Computed values

formula, space group, experiment, method, result
Al4GaTi5, #123, -, r2SCAN, electron-phonon coupling parameter λ_ep 0.38; percentage of the electron-phonon coupling constant λ from the three lowest branches 28 %; critical temperature for superconductivity 0.25 K; anisotropic superconducting transition temperature 0.90 K; superconducting transition temperature from the McMillan formula 0.29 K; T_c^AD 0.30 K
Pd2ThGe2, #139, -, PBEsol + spin-orbit coupling, electron-phonon coupling parameter λ_ep 0.49; percentage of the electron-phonon coupling constant λ from the three lowest branches 45 %; critical temperature for superconductivity 0.67 K; anisotropic superconducting transition temperature 0.85 K; superconducting transition temperature from the McMillan formula 0.77 K; T_c^AD 0.78 K
Cu5Ca, #191, -, r2SCAN, electron-phonon coupling parameter λ_ep 0.21; percentage of the electron-phonon coupling constant λ from the three lowest branches 28 %; critical temperature for superconductivity 0.00 K; anisotropic superconducting transition temperature 0.00 K; phonon-enhanced Sommerfeld coefficient 6.3 mJ/(K² mol of formula units); Fermi-level density of states g(E_F) summed over spin 0.37 per eV per atom
HfY2N3, #71, -, r2SCAN, electron-phonon coupling parameter λ_ep 0.40; percentage of the electron-phonon coupling constant λ from the three lowest branches 21 %; critical temperature for superconductivity 0.57 K; anisotropic superconducting transition temperature 0.64 K; superconducting transition temperature from the McMillan formula 0.71 K; T_c^AD 0.72 K
alpha-Ti, P63/mmc, "electron–phonon coupling constant 0.38 (by McMillan's formula, from Tc and Debye temperature, mu* = 0.13), superconducting temperature 0.4 K (zero field)", r2SCAN, electron-phonon coupling parameter λ_ep 0.56; percentage of the electron-phonon coupling constant λ from the three lowest branches 68 %; critical temperature for superconductivity 2.1 K; anisotropic superconducting transition temperature 2.4 K; superconducting transition temperature from the McMillan formula 2.4 K; T_c^AD 2.5 K
NiMg2La, #63, -, r2SCAN, electron-phonon coupling parameter λ_ep 0.53; percentage of the electron-phonon coupling constant λ from the three lowest branches 39 %; critical temperature for superconductivity 1.0 K; anisotropic superconducting transition temperature 1.2 K; superconducting transition temperature from the McMillan formula 1.2 K; T_c^AD 1.2 K
YPt2In, P63/mmc, -, PBEsol + spin-orbit coupling, electron-phonon coupling parameter λ_ep 0.43; percentage of the electron-phonon coupling constant λ from the three lowest branches 21 %; critical temperature for superconductivity 0.32 K; anisotropic superconducting transition temperature 0.35 K; superconducting transition temperature from the McMillan formula 0.37 K; T_c^AD 0.38 K
La4Ni2Rh, Fdd2, -, r2SCAN, electron-phonon coupling parameter λ_ep 1.39; percentage of the electron-phonon coupling constant λ from the three lowest branches 16 %; critical temperature for superconductivity 8.0 K; anisotropic superconducting transition temperature 8.2 K; superconducting transition temperature from the McMillan formula 7.6 K; T_c^AD 8.3 K
SnRh6Sb, #225, -, r2SCAN, electron-phonon coupling parameter λ_ep 0.46; percentage of the electron-phonon coupling constant λ from the three lowest branches 16 %; critical temperature for superconductivity 0.79 K; anisotropic superconducting transition temperature 2.8 K; superconducting transition temperature from the McMillan formula 0.88 K; T_c^AD 0.90 K
CaMgGa, P-62m, -, r2SCAN, electron-phonon coupling parameter λ_ep 0.36; percentage of the electron-phonon coupling constant λ from the three lowest branches 27 %; critical temperature for superconductivity 0.11 K; anisotropic superconducting transition temperature 0.12 K; superconducting transition temperature from the McMillan formula 0.13 K; T_c^AD 0.13 K
Hf4CN3, Pm-3m, -, PBEsol + spin-orbit coupling, electron-phonon coupling parameter λ_ep 0.55; percentage of the electron-phonon coupling constant λ from the three lowest branches 20 %; critical temperature for superconductivity 3.1 K; anisotropic superconducting transition temperature 3.3 K; superconducting transition temperature from the McMillan formula 3.8 K; T_c^AD 3.9 K
IrB, Cmcm, -, r2SCAN, electron-phonon coupling parameter λ_ep 0.14; percentage of the electron-phonon coupling constant λ from the three lowest branches 65 %; critical temperature for superconductivity 0.00 K; anisotropic superconducting transition temperature 0.00 K; phonon-enhanced Sommerfeld coefficient 0.57 mJ/(K² mol of formula units); Fermi-level density of states g(E_F) summed over spin 0.11 per eV per atom